First-principles data

crystal  space group  case  theory  remark  result
cubic Si3As4  P-43m  -  GGA-PBEsol  -  minimum optical phonon frequency ω_min at the Γ point (imaginary modes negative) 88.91 1/cm; average κL at 300 K 13.56 W/(m·K); isotropic average of the lattice thermal conductivity tensor at 300 K in the absence of isotopic disorder 13.73 W/(m·K)
antifluorite sodium sulphide  -  interstitial S  r²SCAN with HSE06 band edges  further charges may be stable  (2+/+) CTL above the VBM 0.12 eV; (2+/+) CTL below the CBM 3.41 eV; (+/0) CTL above the VBM 0.48 eV; (+/0) CTL below the CBM 3.05 eV; (0/2-) CTL above the VBM 2.77 eV; (0/2-) CTL below the CBM 0.76 eV
triclinic W2HgSmO8  P-1  -  r²SCAN  -  modulus of rigidity (G) 25 GPa; Young's modulus (Y) 63 GPa
SrBiO2F  P21/m  -  r²SCAN  -  dNN(Bi–O) 2.05 Å; dNN(Sr–F) 2.44 Å
tetragonal ReB  I4_1/amd  -  HSE  doubtful: it includes the strain energy of another functional's geometry  formation enthalpy -0.12 eV atom⁻¹
hexagonal MgBa3Sb2O9  P6_3/mmc  -  r²SCAN0  -  calculated Eg 6.37 eV
MgAuP  P63/mmc  -  BLYP  -  average volume per atom 20.0 Å3/atom
HfS2  R-3m  sheet, 1 layer  r²SCAN+rVV10  -  E_vac − E_CBM 5.06 eV
Pt12AuIn3  P4/mmm  -  r²SCAN  -  ρλ along the worst axis 14.5 ×10⁻¹⁶ Ω m²
tetragonal Be3SiAs2Se2  P-4m2  temperature: 300, grain: 20  r²SCAN  -  r2SCAN-BTE phonon thermal conductivity at 300 K, maximised over all directions 90.45 W/(m·K); mean κ_lat at 300 K with no phonon–isotope scattering (r2SCAN phonon BTE) 120.75 W/(m·K); τ_4ph⁻¹/τ_tot⁻¹ for heat-carrying modes (r2SCAN-BTE, T = 300 K) 8.6 %; phonon mean-free-path at a normalised accumulated thermal conductivity of 0.5 at 300 K (Peierls–Boltzmann equation, r²SCAN) 155.6 nm; r2SCAN-BTE κl ∥ a at 300 K 90.45 W/(m·K); κ_lat,b (300 K, BTE, r2SCAN) 90.45 W/(m·K)
monoclinic Np2LaCs3Se6  C2/m  -  r²SCAN+rVV10 shifted to the HSE06 gap  -  long-wavelength refractive index 2.34; optical dielectric constant 5.48; optical constant n at 589 nm 2.65; static electronic birefringence 0.241; birefringence at 589 nm 0.510; direct absorption edge (α = 1 μm⁻¹) 1.85 eV
zinc(II) oxide (ZnO)  -  missing O atom  HSE  further charges may be stable  (2+/0) CTL above the VBM 1.51 eV; (2+/0) CTL below the CBM 1.02 eV
tetragonal CdAg2GeS4  I-42m  -  r²SCAN  -  strongest infrared line wavenumber 354 1/cm; intensity of the strongest IR band 787 km/mol; total IR intensity 2006 km/mol; highest longitudinal-optic (LO) polar mode frequency 392 1/cm
tetragonal ZrHfMg  P4/nmm  -  r²SCAN  -  total DOS at the Fermi energy calculated with SOC 0.88 per eV per atom; atomization energy per atom with SOC 4.44 eV atom⁻¹
tetragonal Fe2NaF6  P4_2nm  -  r²SCAN+U  -  elastic stiffness C11 98.7 GPa; elastic stiffness C12 73.6 GPa; elastic stiffness C13 59.0 GPa; elastic stiffness C33 148 GPa; elastic stiffness C44 23.0 GPa; elastic stiffness C66 73.1 GPa
monoclinic Pb2Ag2Se3  C2/m  -  r²SCAN  without LO-TO splitting  maximum zone-center phonon frequency (no LO-TO splitting) 166 1/cm